Calculated properties

compound & symmetry & system & functional & result & measured \\
\hline
Sr3GeNb2O10 & #63 & - & r²SCAN & density 5.46 g/cm³; energy above competing phases 33 meV/atom; cohesive energy 6.11 eV/atom & - \\
CsCl-type ScAg & - & - & PBE & density 6.25 g/cm³; cohesive energy 3.61 eV/atom; states at Fermi level 0.77 per eV per atom & - \\
CsScSn2O6 & P-31m & - & r²SCAN+rVV10 & density 4.55 g/cm³; energy above competing phases 80 meV/atom; cohesive energy 5.25 eV/atom & - \\
cubic Laves phase CaRh2 & - & - & r²SCAN & density 7.74 g/cm³; cohesive energy 4.76 eV/atom; states at Fermi level 1.13 per eV per atom & - \\
thallium strontium vanadium oxide Tl2SrV4O12 & #123 & - & r²SCAN+rVV10 & density 4.40 g/cm³; energy above competing phases 37 meV/atom; cohesive energy 5.63 eV/atom & - \\
MnSbOF3 & #2 & - & r²SCAN+rVV10 & density 4.63 g/cm³; cohesive energy 4.30 eV/atom & - \\
Zr3Ni3Sb4 & I-43d & no spin & r²SCAN & density 8.28 g/cm³; cohesive energy 4.84 eV/atom & - \\
Li4CuSeO6 & #12 & - & r²SCAN & density 4.28 g/cm³; energy above competing phases 17 meV/atom; cohesive energy 4.04 eV/atom & - \\
Na3MoO4Cl & #129 & - & r²SCAN & density 2.98 g/cm³; energy above competing phases 1 meV/atom; cohesive energy 4.60 eV/atom & - \\
intermetallic BaIn4 & #139 & - & r²SCAN & density 6.54 g/cm³; energy above competing phases -54 meV/atom; cohesive energy 2.84 eV/atom; states at Fermi level 0.19 per eV per atom & - \\
radium barium platinum telluride Ra2BaPtTe2 & #164 & - & r²SCAN & density 6.83 g/cm³; energy above competing phases 72 meV/atom; cohesive energy 4.09 eV/atom & - \\
Th2O2Te & #139 & - & r²SCAN+rVV10 & density 10.08 g/cm³; energy above competing phases 126 meV/atom; cohesive energy 7.12 eV/atom; states at Fermi level 0.59 per eV per atom & - \\
Sr2MnAlAsO3 & #129 & - & r²SCAN & density 5.20 g/cm³; cohesive energy 5.22 eV/atom & - \\
intermetallic Ta2Os & #139 & - & r²SCAN & density 18.41 g/cm³; cohesive energy 8.36 eV/atom; states at Fermi level 0.58 per eV per atom & - \\
intermetallic Li5Pd2 & #127 & - & r²SCAN+rVV10 & density 3.83 g/cm³; energy above competing phases 12 meV/atom; cohesive energy 2.68 eV/atom; states at Fermi level 0.26 per eV per atom & - \\
intermetallic NbRuBi & #139 & - & r²SCAN+rVV10 & density 10.21 g/cm³; cohesive energy 5.34 eV/atom; states at Fermi level 0.479 per eV per atom & - \\
rubidium iron chloride Rb4Fe3Cl12 & #166 & - & r²SCAN+U+rVV10 & density 3.25 g/cm³; energy above competing phases 15 meV/atom & - \\
spinel LiCr2O4 & - & - & r²SCAN & density 4.23 g/cm³; energy above competing phases 15 meV/atom; cohesive energy 5.17 eV/atom; states at Fermi level 0.62 per eV per atom & - \\
SbTeI & P3m1 & - & r²SCAN+rVV10 & density 5.72 g/cm³; energy above competing phases -27 meV/atom; cohesive energy 2.51 eV/atom & SbTeI (Pnma): density 5.96 g/cm³ (298 K, X-ray) \\
baddeleyite-type scandium oxyfluoride & - & - & vdW-DF3-opt2 & density 3.87 g/cm³; energy above competing phases -42 meV/atom & - \\
lithium zinc oxide Li2ZnO2 & #11 & - & r²SCAN & density 3.51 g/cm³; energy above competing phases 100 meV/atom; cohesive energy 3.83 eV/atom & - \\
thorium germanide ThGe & #225 & - & r²SCAN+rVV10 & density 9.03 g/cm³; cohesive energy 6.09 eV/atom; states at Fermi level 0.24 per eV per atom & density 9.15 g/cm³ (NaCl type, pycnometry) \\
tungsten molybdenum telluride WMo2Te6 & #160 & - & optB88-vdW & density 8.01 g/cm³ & - \\
intermetallic YPtSn & #129 & - & r²SCAN & density 9.87 g/cm³; energy above competing phases 233 meV/atom; cohesive energy 5.30 eV/atom; states at Fermi level 0.33 per eV per atom & - \\